Compound	Space group	System	Functional	Remark	Result
scandium palladium germanide ScPdGe	Pnma	-	r2SCAN meta-GGA	-	DOS at E_F 0.55 per eV per atom
BeGeAs2	I-42d	Ge vacancy, in the growth that favours it most	r²SCAN with HSE06 band edges	further charges may be stable	formation energy at the VBM for charge state +2 2.22 eV; formation energy at the VBM for charge state +1 1.94 eV; formation energy at the VBM for charge state 0 1.97 eV; formation energy at the VBM for charge state -1 3.71 eV; formation energy at the VBM for charge state -2 4.58 eV; formation energy at the VBM for charge state -3 5.75 eV
w-AlN	-	O_N-Ca_Al complex	HSE06 hybrid DFT	-	(+/0) thermodynamic transition level above the valence band edge 0.52 eV; (+/0) thermodynamic transition level below the conduction band edge 5.08 eV
mercury iridium selenide HgIr2Se4	P2/m	(0 0 1) surface plane	r2SCAN meta-GGA	-	surface energy 0.15 J/m^2
indium uranium bromide InUBr6	R-3	-	r²SCAN+U	-	calculated min. direct gap 1.10 eV; calculated SOC-corrected band gap 0.93 eV
thallium silver molybdenum chloride TlAg2MoCl8	P-1	-	r²SCAN+U+rVV10	-	conduction-band mass along the layers 2.3 mₑ; density-of-states mass of conduction electrons 1.9 mₑ; conduction band effective density of states N_c at 300 K 6.3e+19 cm^-3; spacing of the two lowest conduction bands in the spin channel of the CBM 0.29 eV; hole effective mass m_h* 8.9 mₑ; hole mass m_h along the layers 6.5 mₑ
Mn-Fe-Ga compound MnFe14Ga	Cmmm	-	r2SCAN meta-GGA	-	ρ 7.87 g/cm^3; energy relative to the most stable decomposition products 37 meV per atom; atomization energy per atom 4.46 eV per atom; DOS at the Fermi level 0.71 per eV per atom
La2MoSiO8	P21/c	at 300 K	r2SCAN meta-GGA	-	phonon frequency below which 50% of the heat is carried 51 cm-1; phonon frequency below which 90% of the heat is carried 254 cm-1
Y-Co-Au compound Y2CoAu	P4/mmm	-	r2SCAN meta-GGA	-	ρλ product along the least favorable axis 37.7 ×10⁻¹⁶ Ω m²
Y-Ir compound Y3Ir2	I4/mcm	(1 0 1) surface plane, outermost layer Y2Ir, subsurface Y and, on the other side, outermost layer Y, subsurface Ir	r2SCAN meta-GGA	-	mean E_surf 1.29 J/m^2; mean direction-averaged surface stress (tensile positive) 1.0 N/m
monolayer WSi2N4 on Cd(10-10)	-	-	r²SCAN+rVV10 with HSE06 band edges	this method failed a lab check: a barrier's change between two contacts, against spectra	n-type Schottky barrier 0.958 eV; p-type Schottky barrier 1.74 eV
Li3Mo(PO4)2	C2/m	-	r²SCAN+U	-	4d-projected electron count per Mo site in the occupied bands 4.0; normalized first moment of the occupied Mo 4d projected density of states about the VBM -2.53 eV; 3p-projected electron count per P site in the occupied bands 1.1; normalized first moment of the occupied P 3p projected density of states about the VBM -6.10 eV; 2p-projected electron count per O site in the occupied bands 5.1; normalized first moment of the occupied O 2p projected density of states about the VBM -3.83 eV